Simulation summary

When HfWO4 [I-4m2] is calculated with r2SCAN meta-GGA, the unit cell volume (12 atoms) is 149.7 Å³.

We ran r²SCAN+rVV10 on KZn(CO3)F [P-6c2] and found that its unit cell volume is 178.2 Å³ and its number of atoms in the cell is 14.

We ran HSE06 hybrid DFT on RbKCO3 [P2_1/c] and found that its unit cell volume (24 atoms) is 406.8 Å³ and its volume per atom is 16.95 Å³.

We ran PET-OMAD-S (machine-learned potential) on MgPtRhIn [F-43m] and found that its unit cell volume (Z = 4) is 252.8 Å³ and its volume per atom is 15.80 Å³.

When CsCrPuCl6 [C2] is calculated with r²SCAN+U, the unit cell volume is 635.8 Å³ and the number of formula units Z is 2.

When RbCa2Cl5 [Immm] is calculated with DFT (PBEsol), the unit cell volume is 420.9 Å³ and the number of formula units Z is 2.

When Ni2AlSi [Fm-3m] is calculated with r2SCAN meta-GGA, the unit cell volume (Z = 4) is 178.4 Å³.

We ran TM on Ca2ZnNBi [P4/mmm] and found that its unit cell volume (5 atoms) is 101.6 Å³.

We ran GFN1-xTB (tight binding) on TiW6 [Fmmm] and found that its unit cell volume is 466.8 Å³ and its number of atoms in the cell is 28.

We ran r2SCAN meta-GGA on RbNaAuAs [Ama2] and found that its unit cell volume (Z = 4) is 458.3 Å³.

We ran PET-OMat-S (machine-learned potential) on Rb2FeF5 [P4/mmm] and found that its unit cell volume is 162.0 Å³, its number of atoms in the cell is 8 and its volume per atom is 20.26 Å³.

When Hf5C4N [R-3m] is calculated with HSE06 hybrid DFT, the unit cell volume (hexagonal axes, Z = 3) is 370.2 Å³.

When BiSb7P6Se2 [Cm] is calculated with DFT (PBEsol), the unit cell volume (Z = 2) is 753.2 Å³ and the volume per atom is 23.54 Å³.

We ran PET-MAD-S 1.6+D3(BJ) (machine-learned potential) on Bi4P2S3 [P-3m1] and found that its unit cell volume (Z = 1) is 226.9 Å³.

We ran DFT (PBEsol) on NbAs [P-6m2] and found that its unit cell volume (2 atoms) is 34.29 Å³ and its volume per atom is 17.14 Å³.

We ran DFT (PBEsol) on Ga7N5P2 [I-4m2] and found that its unit cell volume is 378.6 Å³ and its number of formula units Z is 2.

When chalcopyrite ZnSnSb2 is calculated with r2SCAN meta-GGA, the unit cell volume (16 atoms) is 504.8 Å³ and the volume per atom is 31.55 Å³.

We ran DFT-LDA on Ti3C2P [P6_3/mmc] and found that its unit cell volume (Z = 2) is 134.7 Å³ and its volume per atom is 11.22 Å³.

We ran HSE06 hybrid DFT on Ca2PbF6 [Immm] and found that its unit cell volume is 268.7 Å³, its number of formula units Z is 2 and its volume per atom is 14.93 Å³.

We ran DFT (PBE) on CuO2 [Fd-3m] and found that its unit cell volume (48 atoms) is 567.1 Å³.

We ran HISS on TaTi3Mo4 [Pmmm] (remark: doubtful: it relaxed to a cell whose proportions differ from the given one's by over 8%) and found that its unit cell volume is 126.5 Å³ and its number of atoms in the cell is 8.

We ran DFT (PBEsol) on BaSrPb2Te4 [P2/m] and found that its unit cell volume (8 atoms) is 290.8 Å³ and its volume per atom is 36.35 Å³.

We ran BEEF-vdW on LaVI5O16 [P2_1/c] and found that its unit cell volume (92 atoms) is 1524 Å³.

We ran r2SCAN meta-GGA on Th2TiWN6 [Fm-3m] and found that its unit cell volume is 496.0 Å³ and its number of formula units Z is 4.

We ran r2SCAN meta-GGA on KMgBi [P4/nmm] and found that its unit cell volume (6 atoms) is 201.2 Å³.

We ran r²SCAN+SOC on NbMoSi4 [P4/mmm] and found that its unit cell volume (Z = 1) is 83.82 Å³ and its volume per atom is 13.97 Å³.

We ran TPSS on Y4PSe2S [P2/m] and found that its unit cell volume is 183.5 Å³ and its number of formula units Z is 1.

We ran DFT (PBEsol) on Hf5MoCu2 [I4/mmm] and found that its unit cell volume is 286.3 Å³ and its number of formula units Z is 2.

When Y3Ir4Tl2 [I4/mmm] is calculated with r2SCAN meta-GGA, the unit cell volume (Z = 2) is 376.2 Å³.

When SrCu [P6_3/mmc] is calculated with WC, the unit cell volume (Z = 4) is 234.9 Å³.

When CaNi2Ge2 [P-3m1] is calculated with r2SCAN meta-GGA, the unit cell volume (5 atoms) is 91.40 Å³ and the volume per atom is 18.28 Å³.

When In3GaSe3S [Pm] is calculated with rVV10, the unit cell volume is 457.0 Å³, the number of formula units Z is 2 and the volume per atom is 28.56 Å³.